Computed values

1. NdTiNbO6 (P21/c, monoclinic): r2SCAN, harmonic, at constant volume lattice specific heat at 298 K in the harmonic approximation (r2SCAN) 171.0 J/(mol K)